First-principles data

Compound, Symmetry, Method, Result
6R-TaS2, No. 160, r²SCAN+rVV10, Ta 5d projected DOS at the Fermi level (states/eV per Ta atom) 1.17; S 3p projected DOS at the Fermi level (states/eV per S atom) 0.18
MgZrZn, No. 107, DFT (r2SCAN), Zr 4d projected DOS at the Fermi level (states/eV per Zr atom) 1.18; Zn 3d projected DOS at the Fermi level (states/eV per Zn atom) 0.013
BaAg2Al4, No. 65, DFT (r2SCAN), Ba 5d projected DOS at the Fermi level (states/eV per Ba atom) 0.49; Ag 4d projected DOS at the Fermi level (states/eV per Ag atom) 0.058; Al 3p projected DOS at the Fermi level (states/eV per Al atom) 0.32
Au6Zn2Al, No. 12, DFT (r2SCAN), Au 5d projected DOS at the Fermi level (states/eV per Au atom) 0.052; Zn 3d projected DOS at the Fermi level (states/eV per Zn atom) 0.004; Al 3p projected DOS at the Fermi level (states/eV per Al atom) 0.29